We ran r2SCAN on Hf₂YF₁₁ [Ibam, No. 72] (at 300 K) and found that its intragranular κ_lat along the a axis (grain size 100 nm) is 1.6 W m-1 K-1, its intragrain lattice thermal conductivity along b for a grain size of 100 nm is 1.4 W m-1 K-1 and its lattice thermal conductivity along the c axis within a single 100 nm grain is 0.87 W m-1 K-1.

When AgBa₂NaO₄ [P4/mmm, No. 123] (at 600 K) is calculated with r2SCAN, the intragranular κ_lat along the a axis (grain size 100 nm) is 1.8 W m-1 K-1, the intragrain lattice thermal conductivity along b for a grain size of 100 nm is 1.8 W m-1 K-1 and the lattice thermal conductivity along the c axis within a single 100 nm grain is 2.2 W m-1 K-1.

We ran r²SCAN+U on Cr₄OF₁₁ [C2, No. 5] (at 300 K) and found that its intragranular κ_lat along the a axis (grain size 100 nm) is 11 W m-1 K-1, its intragrain lattice thermal conductivity along b for a grain size of 100 nm is 8.5 W m-1 K-1 and its lattice thermal conductivity along the c axis within a single 100 nm grain is 7.5 W m-1 K-1.

We ran r2SCAN on RuY₃O₆ [R3̄, No. 148] (at 600 K) and found that its intragranular κ_lat along the a axis (grain size 100 nm) is 3.2 W m-1 K-1, its intragrain lattice thermal conductivity along b for a grain size of 100 nm is 3.2 W m-1 K-1 and its lattice thermal conductivity along the c axis within a single 100 nm grain is 2.3 W m-1 K-1.